CaY$_{2}$Ag$_{6}$ in #191, V$_{\mathrm{Y}}$[0] center, 27-atom host supercell, chemical potentials taken from the elemental phases / vdW-DF-cx (remark: doubtful: it includes the strain energy of another functional's geometry) / E$_{f}$: 3.0 eV
EuMgH4 in Cmc21, neutral H vacancy, site 4a at 0 0.07 0.6, H-rich / r2SCAN / E$_{f}$: 1.0 eV
Zr$_{2}$RhPt$_{3}$Si$_{4}$ in #115, V$_{\mathrm{Si}}$[0] center (site 1 of 3), 40-atom host supercell, chemical potentials taken from the elemental phases / PBEsol / E$_{f}$: 2.1 eV
YNiB$_{4}$ in #139, V$_{\mathrm{Y}}$[0] center (site 2 of 2), 24-atom host supercell, chemical potentials taken from the elemental phases / MACE-MPA-0 (machine-learned potential) / E$_{f}$: 5.1 eV
Ti2Al in P-62m, neutral Ti vacancy (next to 6 Al and 6 Ti), 36-atom cell, Al-rich / LDA (remark: doubtful: it includes the strain energy of another functional's geometry) / E$_{f}$: 2.5 eV
MgCdO$_{2}$ in #166, V$_{\mathrm{O}}$[0] center, O-rich growth conditions / r2SCAN / E$_{f}$: 4.3 eV
SnSi$_{5}$C$_{6}$ in #25, O$_{\mathrm{i}}$[0] center, 48-atom host supercell, chemical potentials taken from the elemental phases / SevenNet-l3i5 (machine-learned potential) / E$_{f}$: -0.2 eV
Sb$_{2}$SeTe$_{2}$ in #62, Se$_{\mathrm{i}}$[0] center, 40-atom host supercell, chemical potentials taken from the elemental phases / HSE06 (remark: doubtful: it includes the strain energy of another functional's geometry) / E$_{f}$: 0.7 eV
tetragonal AgInS$_{2}$, V$_{\mathrm{Ag}}$[0] center, Ag-rich growth conditions / r2SCAN / E$_{f}$: 1.1 eV
Pd$_{9}$AgBi$_{2}$ in #123, O$_{\mathrm{i}}$[0] center, 24-atom host supercell, chemical potentials taken from the elemental phases / HSE06 (remark: doubtful: it includes the strain energy of another functional's geometry) / E$_{f}$: 1.6 eV
Al2O3 in Cm, neutral O vacancy (3-fold site), 30-atom cell, O-rich / LDA (remark: doubtful: it includes the strain energy of another functional's geometry) / E$_{f}$: 7.3 eV
ZrMnSi in #62, V$_{\mathrm{Mn}}$[0] center, Mn-rich growth conditions / r2SCAN / E$_{f}$: 2.3 eV
Mg$_{3}$RhCu$_{2}$ in #164, O$_{\mathrm{i}}$[0] center, 36-atom host supercell, chemical potentials taken from the elemental phases / r2SCAN / E$_{f}$: -3.2 eV
Mg$_{3}$AuAg$_{2}$ in #164, Ag$_{\mathrm{Au}}$[0] center, 36-atom host supercell, chemical potentials taken from the elemental phases / PET-OMAD-S (machine-learned potential) / E$_{f}$: 0.8 eV
CdI2-type HfS$_{2}$, V$_{\mathrm{S}}$[0] center, S-rich growth conditions / r2SCAN+rVV10 / E$_{f}$: 4.2 eV
BaSrAl$_{4}$O$_{8}$ in #162, Sr$_{\mathrm{i}}$[0] center, 42-atom host supercell, chemical potentials taken from the elemental phases / HSE06 / E$_{f}$: 5.6 eV
In$_{7}$GaPAs$_{7}$ in #1, V$_{\mathrm{In}}$[0] center (site 2 of 7), 32-atom host supercell, chemical potentials taken from the elemental phases / vdW-DF-cx (remark: doubtful: it includes the strain energy of another functional's geometry) / E$_{f}$: 2.7 eV
Sc$_{3}$NiGa$_{3}$Si$_{2}$ in #157, V$_{\mathrm{Ga}}$[0] center, 27-atom host supercell, chemical potentials taken from the elemental phases / HSE06 (remark: doubtful: it includes the strain energy of another functional's geometry) / E$_{f}$: 1.3 eV
La2Cu3Ga in Fmmm, neutral La-on-Ga antisite, 36-atom cell, from the pure elements / r2SCAN / E$_{f}$: 2.0 eV
Mg6ZnAl in P-6m2, neutral Al-on-Zn antisite, 48-atom cell, from the pure elements / r2SCAN / E$_{f}$: 0.2 eV
Pb3Cd2S5 in C2/m, neutral S vacancy (site 3 of 3), 30-atom cell, from the pure elements / PBEsol / E$_{f}$: 2.0 eV
Zn$_{8}$SSe$_{7}$ in #1, V$_{\mathrm{Se}}$[0] center (site 1 of 5), 32-atom host supercell, chemical potentials taken from the elemental phases / PBEsol / E$_{f}$: 3.5 eV
Y$_{2}$Ni$_{4}$Ga$_{3}$Si in #115, V$_{\mathrm{Ni}}$[0] center (site 2 of 3), 30-atom host supercell, chemical potentials taken from the elemental phases / r2SCAN / E$_{f}$: 1.0 eV
Ca$_{2}$MgNi$_{4}$Sb$_{3}$ in #115, V$_{\mathrm{Sb}}$[0] center (5-fold site), 30-atom host supercell, chemical potentials taken from the elemental phases / r2SCAN+rVV10 (remark: doubtful: it includes the strain energy of another functional's geometry) / E$_{f}$: 3.1 eV
BaHgSe in P4/nmm, neutral Se vacancy, Se-rich / r2SCAN+rVV10 / E$_{f}$: 2.6 eV
Pb$_{2}$FeTaO$_{6}$ in #38, V$_{\mathrm{O}}$[0] center (next to 1 Fe and 1 Ta), 30-atom host supercell, chemical potentials taken from the elemental phases / HSE06 (remark: not the ground state; doubtful: it includes the strain energy of another functional's geometry) / E$_{f}$: 4.5 eV
Ta$_{2}$Mo$_{4}$C$_{3}$ in #12, Mo$_{\mathrm{i}}$[0] center, 27-atom host supercell, chemical potentials taken from the elemental phases / rMS-RPBEl (remark: doubtful: it includes the strain energy of another functional's geometry) / E$_{f}$: 7.7 eV
SrPtPoO6 in P312, neutral Po interstitial, 27-atom cell, from the pure elements / BEEF-vdW / E$_{f}$: 1.7 eV